Simulation summary

Calculations on SrPdAgGa2 (space group I-4m2, no. 119) with DFT (r2SCAN) yield a zz component of the Sr electric-field-gradient tensor in its principal axis system of -1.76 ×10²¹ V/m², an electric field gradient asymmetry η at the strontium nucleus of 0.00, an absolute value of the nuclear quadrupole coupling constant of strontium of 12.9 MHz, a highest pure quadrupole resonance frequency of strontium of 2.16 MHz, a zz component of the Pd electric-field-gradient tensor in its principal axis system of 5.42 ×10²¹ V/m² and an electric field gradient asymmetry η at the palladium nucleus of 0.00.
With r²SCAN+rVV10, we obtain for Ga3S4 (space group P-1, no. 2) a theoretical minimum direct band gap of 0.84 eV.
Calculations on Pb5STe4 (space group Immm) with DFT (r2SCAN) (remark: doubtful) yield an electron band mass of 0.18 m₀.
Calculations on Ca3Ga2P4 (space group C2/c, no. 15) with DFT (r2SCAN) yield a square root of the per-axis mean-square displacement (MSD) of Ca at 0 K of 0.055 angstrom, a square root of the per-axis mean-square displacement (MSD) of Ga at 0 K of 0.043 angstrom and a square root of the per-axis mean-square displacement (MSD) of P at 0 K of 0.051 angstrom.
With hybrid DFT (HSE06), we obtain for C4H6F4Li2N2O11S4 (space group P-1, no. 2) a theoretical minimum direct band gap of 5.30 eV and a theoretical SOC-corrected band gap of 5.30 eV.
Calculations on HfCu2Au2 (space group R-3m) with DFT (r2SCAN) yield an ε″ (interband, 0.5 eV) of 27, an ε″ (interband, 0.75 eV) of 26, an ε″ (interband, 1 eV) of 22, an ε″ (interband, 1.25 eV) of 18, an ε″ (interband, 1.5 eV) of 13 and an ε″ (interband, 2 eV) of 15.
With r²SCAN+U, we obtain for Fe9O10 (space group P-1, no. 2) (remark: without LO-TO splitting) a maximum zone-center phonon frequency (no LO-TO splitting) of 547 cm-1.
With hybrid DFT (HSE06), we obtain for As2Te2Se (space group R-3m) a theoretical minimum direct band gap of 0.90 eV.
Calculations on Sc2ZrTe4 (space group C2/m, no. 12) with r²SCAN+rVV10 yield an ε″ (interband, 0.5 eV) of 30, an ε″ (interband, 0.75 eV) of 21, an ε″ (interband, 1 eV) of 15, an ε″ (interband, 1.25 eV) of 10, an ε″ (interband, 1.5 eV) of 7.4 and an ε″ (interband, 2 eV) of 7.4.
Calculations on SbTeI (space group C2/m, no. 12) with r²SCAN+rVV10 yield a centre of gravity of the occupied Te 5p states with respect to the top of the valence band of -2.40 eV, an I 5p electron count per atom (filled states) of 5.3 and a centre of gravity of the occupied I 5p states with respect to the top of the valence band of -1.92 eV.
With DFT (r2SCAN), we obtain for KAuCO3 (space group Ibca, no. 73) a mean net atomic charge of K from Bader analysis of 0.88 e, a mean net atomic charge of Au from Bader analysis of 0.49 e, a mean net atomic charge of C from Bader analysis of 2.33 e and a mean net atomic charge of O from Bader analysis of -1.23 e.
With r²SCAN+rVV10, we obtain for Hg3HfS2Cl6 (space group P2_1/c, no. 14) a ΔEf of -1.27 eV atom⁻¹.
Calculations on La3Pd20Ge6 (space group Fm-3m, no. 225) with DFT (r2SCAN) yield a zz component of the Ge electric-field-gradient tensor in its principal axis system of 3.64 ×10²¹ V/m², an electric field gradient asymmetry η at the germanium nucleus of 0.00, an absolute value of the nuclear quadrupole coupling constant of germanium of 17.3 MHz and a highest pure quadrupole resonance frequency of germanium of 2.88 MHz.
Calculations on interstitial Se (Se_{i}) in CdBe2Se3 (space group Fdd2, no. 43) (in the growth that favours it most) with r²SCAN with HSE06 band edges yield a formation energy E_f of the defect with charge +2 for a Fermi level at the top of the valence band of 1.42 eV, a formation energy E_f of the defect with charge +1 for a Fermi level at the top of the valence band of 1.72 eV, a formation energy E_f of the defect with charge 0 for a Fermi level at the top of the valence band of 2.30 eV and a formation energy E_f of the defect with charge -2 for a Fermi level at the top of the valence band of 7.22 eV.
Calculations on HfRh5As (space group P4/mmm, no. 123) with DFT (r2SCAN) yield an unscreened Drude plasma energy of 4.72 eV, a lowest of the three principal unscreened plasma energies of 4.47 eV, a lowest volume plasmon energy Ep of 19.39 eV, a solar absorptance of an opaque sample of 40 %, a light transmittance τv of a 10 nm layer of 19 % and a width of the hyperbolic region of 0.00 eV.
With DFT (r2SCAN), we obtain for V2NiGa (space group P4/mmm, no. 123) a (ρλ)_max (worst transport axis) of 12.4 ×10⁻¹⁶ Ω m².
Calculations on PbMn3Br8 (space group R-3m, no. 166) with r²SCAN+U+rVV10 shifted to the HSE06 gap yield a static index of refraction (electronic only) of 2.02, a high-frequency relative permittivity of 4.07, a RI at 589 nm of 2.08, a static electronic birefringence of 0.075, a birefringence (λ = 589 nm) of 0.086 and an Abbe number Vd of 23.
With DFT (r2SCAN), we obtain for substitutional Bi on the Te site (BiTe) (next to 3 Cd and 1 Zn) in CdZn4Se2Te3 (space group Cm, no. 8) (1 in 9) a substitution energy E_sub of 1.94 eV.
Calculations on Pb4SSe2Te (space group R3m, no. 160) with hybrid DFT (HSE06) yield a theoretical direct band gap of 0.928 eV.
With DFT (r2SCAN), we obtain for ScMgCu4Zn2 (space group P4/mmm) an ε″ (interband, 3 eV) of 10 and an ε″ (interband, 5 eV) of 7.0.
Calculations on HgIn4P4S (space group R3m) with hybrid DFT (HSE06) yield a theoretical minimum direct band gap of 1.17 eV.
With r²SCAN+rVV10, we obtain for glassy Zn-In-Mg-O (cation ratio Zn:In:Mg = 51:33:16) (remark: a learned potential made the glass) a mass density of 5.65 g/cm³.
With r²SCAN+rVV10, we obtain for Ac4Bi2N2S (space group C2/m, no. 12) an electronic DOS at the Fermi energy of 0.16 per eV per atom.
Calculations on Mg2CdZnSe4 (space group R3m, no. 160) with B1WC yield a theoretical band gap of 2.20 eV.
Calculations on SrAu2F12 (space group P-4m2) with r²SCAN+rVV10 yield a ΔE(VB1–VB2) of 0.00 eV.
With DFT (r2SCAN), we obtain for NiPd9Cu2 (space group P4/mmm, no. 123) a Ni–Pd nearest-neighbor distance of 2.70 angstrom, a nearest-neighbour spacing d(Pd–Pd) of 2.70 angstrom and a Pd–Cu nearest-neighbor distance of 2.71 angstrom.
Calculations on SrSc4Pd5 (space group P4/mmm) with DFT (r2SCAN) yield a compression modulus of 96 GPa.
With DFT (r2SCAN), we obtain for the U 4f core level of C2H3O7PU (space group P21/c) (reference: uranium, in space group 63) a BE relative to the VBM of 379.76 eV, a XPS chemical shift of 2.36 eV, an initial-state contribution to the binding energy shift of -0.20 eV and a screening correction to the initial-state core-level shift of 2.56 eV.
With PBEsol + spin-orbit coupling, we obtain for Bi2SbTe (space group R-3m, no. 166) a plasma frequency ωp of 6.9 eV, a r.m.s. band velocity at the Fermi level of 1.10 ×10⁶ m/s, a logarithmic average phonon frequency ω_log of 7.4 meV, an α²F(ω)/ω-weighted RMS phonon energy of 8.7 meV, an Eliashberg function moment 2∫ω α²F(ω) dω of 57 meV² and a phonon energy at which the cumulative electron-phonon coupling λ(ω) reaches half its total of 8.7 meV.
Calculations on La6CoRu2Au (space group R3, no. 146) with DFT (r2SCAN) yield a C15 of 5.1 GPa.
Calculations on CdI2-type CoI2 with r²SCAN+U+rVV10 and PBEsol+U yield a highest longitudinal-optic (LO) polar mode frequency of 176 cm-1.
Calculations on Rb2KNpS4 (space group P2/m, no. 10) with hybrid DFT (HSE06) yield a theoretical minimum direct band gap of 1.72 eV.